compound, space group, functional, result
VCrB7C, "Pm, no. 6", WC, volume of the unit cell 73.32 Å³; number of atoms in the cell 10
Li2AlB2F2, R3m, GGA-PBE, volume of the unit cell (hexagonal axes) 200.8 Å³; number of formula units Z 3
Mo, Im-3m, PET-OMAD-S (machine-learned potential), volume of the unit cell 30.66 Å³; number of atoms in the cell 2
MnFe6Co5, "Cmmm, no. 65", r²SCAN, volume of the unit cell 277.2 Å³; number of atoms in the cell 24